Simulation summary

compound, symmetry, theory, electronic heat capacity coefficient γ [mJ/(mol K²)]
MoW2Se3Te3, P3m1, PBEsol+DMFT, 6.876
LaScNi2, Amm2, PBEsol+DMFT, 7.044